Q: What does r2SCAN give for Fr₄NaHg₃F₁₂ (space group Im-3m)?
A: The calculated whole band gap of the insulating spin is 2.78 eV.

Task: estimate the r2SCAN+rVV10 result for K₃PbCe₃S₈ (space group R-3m).
Answer: calculated whole band gap of the insulating spin 1.12 eV

Task: estimate the r2SCAN+U result for Mn₂FeO₅ (space group Cmcm).
Answer: calculated whole band gap of the insulating spin 3.55 eV

Task: estimate the r2SCAN result for VCrFeGe (space group F-43m).
Answer: calculated whole band gap of the insulating spin 0.60 eV